Simulation summary

According to HSE06 with spin-orbit coupling where it matters, at 300 K, CaBe₂As₂ [P3̄m1] has a m*_DOS,h (HSE06) of 0.27 mₑ.
At the HSE06 with spin-orbit coupling where it matters, at 300 K level, MgCdSn2As4 [I-4] shows a m*_DOS,h (HSE06) of 0.45 mₑ.
At the HSE06 level, CdGeN2 [P41212] (carriers: holes) shows a m*_DOS,h (HSE06) of 1.81 mₑ and an assured hole density-of-states effective mass (HSE06) of 1.81 mₑ.
According to HSE06 with spin-orbit coupling where it matters, at 300 K, Cd₃TeS₂ [Fdd2] has a m*_DOS,h (HSE06) of 0.77 mₑ.